Simulation summary

- PbTe (lead monotelluride) in P63/mmc, hexagonal: LDA (remark: doubtful: the smearing may have much effect on the result) lowest optical-branch frequency at the BZ center (negative for an imaginary mode) 44.35 cm⁻¹
- In4P6N12S in Cm: r2SCAN (remark: signs depend on the cell's orientation) e11 coefficient -1.64 C/m², e12 coefficient -0.71 C/m², e13 coefficient -0.25 C/m², e15 coefficient -0.15 C/m², e24 coefficient -0.26 C/m², e26 coefficient -0.40 C/m²
- GaPtMg2Sr in I4mm, tetragonal: PBEsol c-axis resistivity–mean free path product 11.95 10⁻¹⁶ Ω m²
- MnFe5Al4 in P4/mmm: HISS (remark: doubtful: it relaxed to a cell whose proportions differ from the given one's by over 8%) total magnetic moment per atom 1.80 μB per atom
- Al8NiLi2 in P4/mmm, tetragonal: r2SCAN Li-site Vzz 0.03 ×10²¹ V/m², Ni-site Vzz 1.14 ×10²¹ V/m², nickel electric field gradient (EFG) asymmetry parameter 0.00, Ni quadrupolar coupling constant CQ (absolute value) 4.46 MHz, highest Ni NQR frequency 2.23 MHz
- GaPdY2 in P21/m, monoclinic: r2SCAN bulk modulus B 74 GPa
- AgC2N3 (silver(I) dicyanamide) in Pnma, orthorhombic: PBEsol E_f 0.40 eV/atom
- MnRb2Cl6 in Fm-3m, cubic: r2SCAN+U+rVV10 VB1–VB2 splitting in the spin channel of the VBM 0.00 eV
- C2CuN2Se2 in C2/m, monoclinic, external pressure of 0.5 GPa: r2SCAN+D3(BJ) maximum distance from N to its first-shell neighbors 1.161 Å, volume strain εV -2.234 %
- Er2S3O12 in Pbcn, orthorhombic: r2SCAN mean atoms-in-molecules (AIM) basin volume for Er 12.9 Å3, mean atoms-in-molecules (AIM) basin volume for S 3.4 Å3, mean atoms-in-molecules (AIM) basin volume for O 17.5 Å3
- Pt3Sr5Ba in P2/m, monoclinic: r2SCAN N(EF) including spin-orbit coupling 0.29 per eV per atom
- Zr2MgN in R-3m, rhombohedral: r2SCAN (remark: metallic, and in good metals electrons carry most of the heat) K/μ 2.40, longitudinal wave speed cL 5.47 km s⁻¹, transverse sound velocity 2.83 km s⁻¹, average speed of sound 3.17 km s⁻¹, Debye temperature θD 359 K, κ_min 0.90 W/m-K
- Y5Si2B8 in P4/mbm, tetragonal: r2SCAN total magnetic moment per atom 0.00 μB per atom
- AlGaTe3 in Cc, monoclinic, Si dopant on an Al site: HSE06 trap level Et − Ev (+/−) 1.08 eV, trap depth Ec − Et (+/−) 0.33 eV
- Zn2KBO3Cl2 in R32, rhombohedral, +1.5% equibiaxial strain in (0001), other strain components zero: PBEsol theoretical Eg (direct) 4.156 eV
- Ga2S3 (digallium trisulfide) in R-3c, rhombohedral: r2SCAN, quasi-harmonic to first order αV/3 at 300 K (r2SCAN) 12.2 ppm/K, r2SCAN average linear TEC in the range 300–1000 K 13.0 ppm/K, average Grüneisen parameter at 300 K (r2SCAN) 1.70, αV BT (300 K, r²SCAN) 3.48 MPa/K
- Sn2OS3 in I41/acd, tetragonal: r2SCAN+rVV10 theoretical band gap Eg 1.76 eV
- NbCaB4 in P6/mmm, hexagonal: r2SCAN second-order elastic constant C11 507 GPa, second-order elastic constant C12 49.1 GPa, second-order elastic constant C13 65.5 GPa, second-order elastic constant C33 374 GPa, second-order elastic constant C44 167 GPa
- Gd2AlGe2 in C2/c, (100) surface, ending in half a plane of Al over Ge: r2SCAN isotropic surface stress f (tensile positive) 0.6 N/m
- amorphous lanthanum silicon titanium oxide (La0.6Si0.33Ti0.07O1.7): r2SCAN (remark: a learned potential made the glass) εs 18.2
- ThSiS in I4/mmm, tetragonal, electron transport: HSE06 with spin–orbit coupling Seebeck coefficient α for a doping density of 1e+18/cm³ at 300 K 57 μV/K, Seebeck coefficient α for a doping density of 1e+19/cm³ at 300 K 57 μV/K, Seebeck coefficient α for a doping density of 1e+21/cm³ at 300 K -59 μV/K
- CeTe2Br2 in C2/m, monoclinic: HSE06 theoretical band gap Eg 0.43 eV
- HfZrO4 (hafnium zirconate) in Cmmm, orthorhombic, Fe dopant on a Hf site: HSE06 (remark: further charges may be stable) trap level Et − Ev (2+/0) 0.37 eV, trap depth Ec − Et (2+/0) 4.94 eV, trap level Et − Ev (0/−) 0.54 eV, trap depth Ec − Et (0/−) 4.77 eV, trap level Et − Ev (−/2−) 2.98 eV, trap depth Ec − Et (−/2−) 2.32 eV
- CdMgSe2 in Pna21, orthorhombic: r2SCAN+rVV10 mass per unit volume 4.50 g/cm^3, energy relative to competing phases 11 meV per atom, E_coh 3.23 eV/atom